First-principles data

BaSr3Mg2 in P4mm | DFT (r2SCAN) | rigidity modulus 10.2 GPa | elastic modulus 25.0 GPa | Poisson ratio (ν) 0.23 | D_calc 2.75 g/cm³ | inverse volume compressibility 15.3 GPa | universal anisotropy index (5G_V/G_R + K_V/K_R − 6) 0.65
AlRuIrO6 in P-31c, no. 163 | DFT (r2SCAN) | rigidity modulus 134 GPa | elastic modulus 341 GPa | Poisson ratio (ν) 0.27 | D_calc 7.86 g/cm³ | inverse volume compressibility 247 GPa | universal anisotropy index (5G_V/G_R + K_V/K_R − 6) 0.59
La3Ni4Al2 in C2/m, no. 12 | DFT (r2SCAN) | rigidity modulus 21.2 GPa | elastic modulus 58.6 GPa | Poisson ratio (ν) 0.38 | D_calc 6.55 g/cm³ | inverse volume compressibility 80.2 GPa | universal anisotropy index (5G_V/G_R + K_V/K_R − 6) 1.9
In3PTe3 in R3m | r²SCAN+rVV10 | rigidity modulus 18 GPa | elastic modulus 46 GPa